DFT results

At the r²SCAN+U level, Co(VO)2(PO4)2·4H2O (P-1) shows an E_form of -1.82 eV per atom. According to vdW-DF3-opt2, HfAu2 (I4/mmm) has an E_form of -0.60 eV per atom. According to r2SCAN meta-GGA, Y2Cu7In3 (P2/m) has an E_form of -0.25 eV per atom. At the DFT (PBEsol) level, Mo2InC (R3m) shows an E_form of -0.07 eV per atom.